Calculations on Mn3Ti3O8 [P2221] with r2SCAN+U yield a cell volume V (Z = 2) of 325.4 Å³.

Calculations on orthorhombic potassium beryllium phosphate [No. 33] with DFT-r2SCAN yield a cell volume V (Z = 4) of 349.7 Å³.

Calculations on T′-La2PdO4 with MACE-MPA-0 (machine-learned potential) yield a cell volume V (Z = 2) of 208.4 Å³.

Calculations on monoclinic InGaNAs [No. 8] with DFT-r2SCAN yield a cell volume V of 300.9 Å³ and a number of atoms in the cell of 16.

Calculations on MgAs4 [P41212] with r2SCAN+rVV10 yield a cell volume V of 462.6 Å³ and a number of formula units Z of 4.

With SevenNet-0 (machine-learned potential), we obtain for Rh2O3(II)-type gallia a cell volume V of 196.0 Å³ and a number of atoms in the cell of 20.

With PET-MAD-S 1.6+D3(BJ) (machine-learned potential), we obtain for rhombohedral aluminium carbide a cell volume V (hexagonal axes, Z = 3) of 239.1 Å³ and a volume per atom of 11.39 Å³.

With DFT-r2SCAN, we obtain for FeB-type YCu [No. 62] a cell volume V (Z = 4) of 171.8 Å³.

With r2SCAN+SOC, we obtain for TaTiMo2P4 [Amm2] a cell volume V of 239.1 Å³, a number of formula units Z of 2 and a volume per atom of 14.95 Å³.

With r2SCAN+rVV10, we obtain for hexagonal Pt2SnVSe6 [No. 193] a cell volume V (20 atoms) of 484.2 Å³.

Calculations on LaSnSbO6 [P312] with DFT-r2SCAN yield a cell volume V (9 atoms) of 128.7 Å³.

With DFT-PBE, we obtain for hexagonal tin [No. 194] a cell volume V (8 atoms) of 293.8 Å³ and a volume per atom of 36.73 Å³.

With SevenNet-l3i5 (machine-learned potential), we obtain for trigonal BaYZn2Ga2 [No. 164] a cell volume V (Z = 1) of 148.1 Å³.

Calculations on orthorhombic PbSbO2I [No. 63] with DFT-HSE06 yield a cell volume V (20 atoms) of 443.6 Å³ and a volume per atom of 22.18 Å³.

Calculations on hexagonal MnMoN2 [No. 194] with MACE-MPA-0 (machine-learned potential) yield a cell volume V of 74.86 Å³ and a number of atoms in the cell of 8.

With r2SCANh, we obtain for CsCu2I3 [Cmcm] a cell volume V of 860.4 Å³ and a number of atoms in the cell of 24.

With r2SCAN+U, we obtain for tetragonal manganic phosphate [No. 82] a cell volume V of 158.3 Å³ and a number of formula units Z of 2.

Calculations on cubic sodium trichloromercurate [No. 221] with PET-MAD-S 1.6 (machine-learned potential) yield a cell volume V (5 atoms) of 143.5 Å³ and a volume per atom of 28.69 Å³.

Calculations on MgCdO2 [I-42d] with DFT-PBEsol yield a cell volume V of 222.0 Å³ and a number of formula units Z of 4.

Calculations on TiSnS4 [P-3m1] with PBE+D3(BJ) yield a cell volume V of 122.6 Å³ and a number of atoms in the cell of 6.

With DFT (LDA), we obtain for SnSi2CGe2 [P3m1] a cell volume V (6 atoms) of 112.1 Å³.

With HSEsol+SOC, we obtain for Ag2HgSiSTe3 [Cm] a cell volume V of 451.6 Å³, a number of formula units Z of 2 and a volume per atom of 28.22 Å³.

With r2SCAN+D4, we obtain for beta-gallium(III) nitride a cell volume V (Z = 4) of 90.08 Å³.

With DFT-PBEsol, we obtain for β-HfMo2O8 [C2/c] a cell volume V (Z = 4) of 563.4 Å³ and a volume per atom of 12.80 Å³.

Calculations on ReO3-type tungstic oxide with DFT-r2SCAN yield a cell volume V (Z = 1) of 54.71 Å³ and a volume per atom of 13.68 Å³.

With rVV10, we obtain for orthorhombic AlBN2 [No. 38] a cell volume V of 275.1 Å³, a number of formula units Z of 6 and a volume per atom of 11.46 Å³.

With MACE-MPA-0 (machine-learned potential), we obtain for GeSiCSn [P3m1] a cell volume V of 74.79 Å³ and a number of formula units Z of 1.

With DFT-PBEsol, we obtain for monoclinic MgSnSSe [No. 12] a cell volume V of 354.1 Å³ and a number of formula units Z of 4.

Calculations on orthorhombic Na2CrGeO5 [No. 18] with PBE+U yield a cell volume V (Z = 2) of 232.6 Å³.

With DFT-PBEsol, we obtain for PbMg4Se2Te3 [I-4m2] a cell volume V (20 atoms) of 648.3 Å³.

Calculations on trigonal Ac2SeTeF2 [No. 164] with DFT-r2SCAN yield a cell volume V (Z = 1) of 149.2 Å³.

With DFT-r2SCAN, we obtain for orthorhombic GaAl2P3 [No. 31] a cell volume V (12 atoms) of 245.6 Å³.